First-principles data

rocksalt ScBi by DFT-PBE => unit cell volume 219.5 Å³, number of atoms in the cell 8
sodium tantalum niobium selenide (Na₂TaNbSe₆) in R3, #146 by SevenNet-0 (machine-learned potential) => unit cell volume (hexagonal axes) 773.3 Å³, number of atoms in the cell 30, volume per atom 25.78 Å³